Computed values

CsLiHgSe₂ (No. 119) by GGA-PBEsol (remark: doubtful) => average high-frequency dielectric constant 6.644, long-wavelength index of refraction (isotropic average) 2.578
BeCd2Se3 (P3m1) by AM05 (remark: doubtful) => average high-frequency dielectric constant 7.232, long-wavelength index of refraction (isotropic average) 2.689
Na₂WO₂F₄ (No. 12) by DFT-LDA => average high-frequency dielectric constant 2.434, long-wavelength index of refraction (isotropic average) 1.560
gallium niobate (No. 12) by GGA-PBEsol => average high-frequency dielectric constant 4.574, long-wavelength index of refraction (isotropic average) 2.139
chalcopyrite AgGaS2 (I-42d), +1.5% uniaxial strain along [001] by GGA-PBEsol (remark: doubtful) => average high-frequency dielectric constant 7.643, long-wavelength index of refraction (isotropic average) 2.764; vs observed: unstrained AgGaS2 (chalcopyrite, I-42d): electronic permittivity 5.7, refractive index 2.4 (mid-infrared)
Rb₂AuAs (No. 63), on the lattice of Cs2AuAs by AK13 => average high-frequency dielectric constant 4.680, long-wavelength index of refraction (isotropic average) 2.163
Be₄SiC₃N₈ (No. 5) by r²SCAN => average high-frequency dielectric constant 3.639, long-wavelength index of refraction (isotropic average) 1.908
Cs2KInBr3Cl (Pm) by HLE16 => average high-frequency dielectric constant 2.415, long-wavelength index of refraction (isotropic average) 1.554
YLu₅WO₁₂ (No. 1) by GGA-PBEsol => average high-frequency dielectric constant 4.786, long-wavelength index of refraction (isotropic average) 2.188
Li₅InO₄ (No. 12) by r²SCAN+D3(BJ)-ATM => average high-frequency dielectric constant 3.232, long-wavelength index of refraction (isotropic average) 1.798
K₂AsOF₅ (No. 107) by r²SCAN+D4 => average high-frequency dielectric constant 2.059, long-wavelength index of refraction (isotropic average) 1.435, ne − no 0.018
Cs2KAl3Bi3H3 (R3) by GGA-PBEsol (remark: doubtful) => average high-frequency dielectric constant 10.04, long-wavelength index of refraction (isotropic average) 3.168